r²SCAN gives orthorhombic Ru2Si in Pnma, No. 62 a total magnetic moment of 0.00 μB per formula unit. r²SCAN+rVV10 gives tetragonal TcIn14Al16SnSb32 in P-42m, No. 111 (remark: the magnetic order is undecided) a net moment of 0.96 μB per formula unit.